Calculated properties

r2SCAN+rVV10 predicts that a-Hf0.7Y0.3O0.92N0.62 (remark: a learned potential made the glass) has an ion-clamped dielectric constant of 5.31 and a static dielectric constant ε0 of 26.3.